Calculations on LuN in Fm-3m with MACE-MPA-0 (machine-learned potential) yield a conventional cell volume of 106.5 Å³, a number of formula units Z of 4 and a volume per atom of 13.31 Å³.

With r²SCAN, we obtain for hexagonal InSc2Zr6 in P-6m2 a conventional cell volume of 208.3 Å³ and a number of atoms in the cell of 9.

With r²SCAN, we obtain for Ba2MgHgAs4 in I-4m2 a conventional cell volume (16 atoms) of 432.0 Å³ and a volume per atom of 27.00 Å³.

Calculations on monoclinic N4NbO2Sc2Ta in Pm with PBEsol yield a conventional cell volume (10 atoms) of 119.1 Å³.

With r²SCAN, we obtain for tetragonal ZnZr4 in I4/mmm a conventional cell volume (10 atoms) of 214.7 Å³.

With MACE-MPA-0 (machine-learned potential), we obtain for Hf3TiPd2 in P4mm a conventional cell volume of 112.1 Å³ and a number of formula units Z of 1.

With EAM (force field), we obtain for monoclinic MoTaTiW in Pm a conventional cell volume (4 atoms) of 67.14 Å³ and a volume per atom of 16.78 Å³.

Calculations on tetragonal Co2La4Pd in I-42d with r²SCAN yield a conventional cell volume (Z = 4) of 702.0 Å³.